Simulation summary

At the r2SCAN level, orthorhombic VFe3Pt4 in Pmma shows an electric field gradient Vzz at V of -1.85 ×10²¹ V/m², a V quadrupolar asymmetry parameter ηQ of 0.19, a size of the V NMR quadrupolar coupling CQ of 2.32 MHz and a highest zero-field quadrupole resonance frequency of the V nuclei of 0.496 MHz.

According to r2SCAN+U, Ba3SrFe2O9 in P-3m1 has a modulus of rigidity (G) of 61.7 GPa, an elastic modulus (E) of 153 GPa, a Poisson's ratio σ of 0.24, a ρ of 5.99 g/cm³, a modulus of hydrostatic compression of 93.4 GPa and a universal anisotropy index A^U of 0.39.

According to r2SCAN, double perovskite Ba2MgMoO6 (evaluated at temperature T = 300 K) has a Λ_median of heat-carrying phonons of 46 nm, a κ-weighted median phonon speed of 3.1 km s⁻¹ and a thermal-conductivity-weighted median phonon lifetime of 11 ps.

According to HSE06, monoclinic Ge10SiC in Cm (pressure: 1 GPa) has a D(E) averaged from about 0.4 eV below to about 0.4 eV above EF of 0.052 states/eV per atom.

At the r2SCAN and r2SCAN+rVV10 level, rhombohedral K4CdBr6 in R-3c shows a static dielectric constant κ of 6.2.

At the r2SCAN+rVV10 level, PtP2S6 in C2 (at 600 K) shows a κL along a in a single 100 nm grain of 4.3 W/mK, an intragranular κ_lat along the b axis (grain size 100 nm) of 4.3 W/mK and an intragranular κ_lat along the c axis (grain size 100 nm) of 1.0 W/mK.

At the r2SCAN level, Mg2Al3TiS8 in R-3m shows an Al 3p orbital occupancy per atom of 1.7, a Ti 3d orbital occupancy per atom of 2.5, a Ti 3d-band center vs. VBM (occupied states) of -2.50 eV, a S 3p orbital occupancy per atom of 4.9 and a S 3p-band center vs. VBM (occupied states) of -3.64 eV.

At the r2SCAN+rVV10 with HSE06 band edges level, fluorine on the sulfur site (FS) in hexagonal ZrS2 in P63mc (2a site (0, 0, 0.12), most favorable growth conditions for the defect) shows a formation energy E_f of the defect with charge +1 for a Fermi level at the top of the valence band of -0.58 eV and a formation energy E_f of the defect with charge 0 for a Fermi level at the top of the valence band of 1.18 eV.

According to r2SCAN+rVV10 with HSE06 band edges, 1L GaS/Cu(110) (remark: this method failed a lab check: a barrier's change between two contacts, against spectra) has a Schottky barrier height for electrons of 0.518 eV and a Schottky barrier height for holes of 2.76 eV.

According to r2SCAN, rhombohedral Ba4Nb2TeO12 in R3m (evaluated at temperature T = 600 K) has a phonon thermal conductivity along the a axis of 1.6 W/mK, a phonon thermal conductivity along b of 1.6 W/mK and a lattice thermal conductivity along the c axis of 1.2 W/mK.

At the HSE06+SOC level, conduction-band electrons in orthorhombic In3AsSe3 in Pmn21 shows a thermoelectric power (TEP) at 900 K with doping of 1e+18 per cubic centimetre of -374 uV/K, a thermoelectric power (TEP) at 900 K with doping of 1e+19 per cubic centimetre of -190 uV/K and a thermoelectric power (TEP) at 900 K with doping of 1e+20 per cubic centimetre of -63 uV/K.

At the r2SCAN+U level, orthorhombic ZnMnO2 in Pna21 shows an energy lowering from the most stable collinear to a spiral spin structure of 0.0 meV per magnetic atom, a portion of the energy cost of twisting the magnetic order offset by frustrated couplings of 15 %, a canting angle from collinear alignment of the spin spiral's closest spins that rotate relative to each other of 0.00 degrees and a twist rate of the spin spiral of 0 ° per nm.